First-principles data

calcio-olivine (Ca2SiO4) was studied in PBEsol, where its unit cell volume equals 380.4 Å³, its number of formula units Z equals 4 and its volume per atom equals 13.59 Å³. RbNiSe2 [I-4m2] was studied in PET-OMat-S (machine-learned potential), where its cell volume (Z = 2) equals 206.0 Å³.